With r²SCAN+rVV10, we obtain for ZrCuSiAs-type LaZnAsO [P4/nmm] a cell volume V of 149.9 Å³, a number of atoms in the cell of 8 and a volume per atom of 18.74 Å³.

Calculations on C$_{4}$Hf$_{2}$TaW [Cmmm, No. 65] with PET-OMat-S (machine-learned potential) yield a unit cell volume (16 atoms) of 185.1 Å³.

Calculations on CsNaNb$_{16}$O$_{32}$Sr$_{6}$ [Pm, No. 6] with r²SCAN yield a cell volume V of 765.5 Å³, a number of formula units Z of 1 and a volume per atom of 13.67 Å³.

With r²SCAN, we obtain for AsPdU [P6$_{3}$/mmc, No. 194] a unit cell volume of 125.2 Å³ and a number of formula units Z of 2.

Calculations on AgO$_{3}$Sb [Cmcm, No. 63] with SCAN yield a cell volume of 250.2 Å³, a number of atoms in the cell of 20 and a volume per atom of 12.51 Å³.

With HSE06, we obtain for AlB2-type BaGa$_{2}$ a unit-cell volume (3 atoms) of 87.84 Å³ and a volume per atom of 29.28 Å³.

With PBEsol, we obtain for orthorhombic TiNbW2Al12 [Pmmm, #47] a conventional cell volume of 242.6 Å³ and a number of atoms in the cell of 16.

Calculations on YSn [Cmcm] with SevenNet-l3i5 (machine-learned potential) yield a unit cell volume of 222.6 Å³, a number of atoms in the cell of 8 and a volume per atom of 27.82 Å³.

With PET-OMat-S (machine-learned potential), we obtain for ZnNiCr4Se8 [F-43m] a volume of the unit cell of 1142 Å³ and a number of formula units Z of 4.

With r²SCAN, we obtain for As$_{2}$CaPd$_{2}$ [I4/mmm, No. 139] a unit cell volume (Z = 2) of 189.6 Å³.

With PET-MAD-S 1.6 (machine-learned potential), we obtain for Ba$_{4}$Br$_{4}$Si [C2/m, No. 12] a unit cell volume of 789.5 Å³, a number of atoms in the cell of 18 and a volume per atom of 43.86 Å³.

With PBEsol, we obtain for Cd$_{3}$HgSe$_{6}$Zn$_{2}$ [Cm, No. 8] a cell volume (24 atoms) of 630.1 Å³.

With r²SCAN+rVV10, we obtain for BaBiSn$_{2}$Sr [Imm2, No. 44] a cell volume V of 365.6 Å³ and a number of formula units Z of 2.

With PBE, we obtain for Cs4Au3Cl [Im-3m] a unit cell volume of 652.5 Å³, a number of atoms in the cell of 16 and a volume per atom of 40.78 Å³.

With PET-OMat-S (machine-learned potential), we obtain for AgCo$_{2}$Zr$_{2}$ [Immm, No. 71] a cell volume (10 atoms) of 166.0 Å³.

Calculations on As$_{2}$In$_{4}$PSb [P$\bar{4}$m2, No. 115] with WC yield a conventional cell volume of 235.0 Å³, a number of formula units Z of 1 and a volume per atom of 29.37 Å³.

With r²SCAN, we obtain for TaWGe [P3m1] a cell volume (Z = 1) of 51.87 Å³.

With r²SCAN, we obtain for Ba$_{3}$O$_{5}$Si [I4/mcm, No. 140] a unit-cell volume (36 atoms) of 600.5 Å³ and a volume per atom of 16.68 Å³.

Calculations on CCoLu [P4$_{2}$/mmc, No. 131] with r²SCAN yield a volume of the unit cell of 85.50 Å³ and a number of atoms in the cell of 6.

Calculations on Al$_{3}$Pt$_{2}$Rh [P4/mmm, No. 123] with PBEsol yield a cell volume (Z = 1) of 83.60 Å³.

Calculations on rock-salt NNb with r²SCAN+rVV10 yield a volume of the unit cell of 85.37 Å³ and a number of atoms in the cell of 8.

Calculations on Ir2VO7 [C2/c] with r²SCAN+rVV10 yield a unit cell volume (40 atoms) of 409.2 Å³ and a volume per atom of 10.23 Å³.

With r²SCAN, we obtain for BaF$_{6}$MgSr [P$\bar{3}$1c, No. 163] a conventional cell volume of 316.3 Å³ and a number of atoms in the cell of 18.

Calculations on C3H16As2N2O8 [C2/c] with r²SCAN+rVV10 yield a unit-cell volume of 1025 Å³, a number of atoms in the cell of 124 and a volume per atom of 8.270 Å³.